DFT results

Within DFT (r2SCAN), glassy (Si0.63Ge0.37)O2 (remark: a learned potential made the glass) is found to have a static relative permittivity of 4.458.